DFT results

r2SCAN meta-GGA gives half-Heusler IrNbGe a unit cell volume (Z = 4) of 214.6 Å³ and a volume per atom of 17.88 Å³. DFT-LDA gives WPI (P$\bar{6}$m2, hexagonal) a unit cell volume (Z = 2) of 117.8 Å³. DFT (PBE) gives Ti$_{2}$CN (R$\bar{3}$m, rhombohedral) a unit cell volume (hexagonal axes) of 118.7 Å³, a number of atoms in the cell of 12 and a volume per atom of 9.896 Å³. r2SCAN+rVV10 gives ZrTeSe$_{4}$ (C2/m, monoclinic) a unit cell volume (Z = 2) of 323.6 Å³ and a volume per atom of 26.96 Å³. GFN1-xTB (tight binding) predicts that NbMoS4 (Amm2) (remark: doubtful: it relaxed to a cell whose proportions differ from the given one's by over 8%) has a volume of the unit cell of 199.8 Å³ and a number of atoms in the cell of 12. GAM predicts that Pd4Zn2CdSn (P4/mmm) has a volume of the unit cell (8 atoms) of 133.9 Å³. SevenNet-0 (machine-learned potential) predicts that CaSc2HfO6 (R-3) has a conventional cell volume (hexagonal axes, Z = 3) of 425.6 Å³. DFT (PBE) predicts that wurtzite-derived zinc silicon nitride has a volume of the conventional unit cell of 169.1 Å³, a number of formula units Z of 4 and a volume per atom of 10.57 Å³.